r²SCAN run on orthorhombic LaSe3Ti (Pnma) finished: enthalpy of formation = -1.84 eV atom⁻¹
r²SCAN run on trigonal Al2GaN3 (P3m1), at 3 gigapascals finished: atomic volume = 10.6 Å³ per atom
r²SCAN run on KRhO2 (P63/mmc) finished: E_hull = 0.0 meV per atom, E_coh = 4.27 eV atom⁻¹, calculated density = 5.75 g/cc
r²SCAN run on orthorhombic Ca3Sr3Zn4 (Amm2) finished: atomic volume = 32.1 Å³ per atom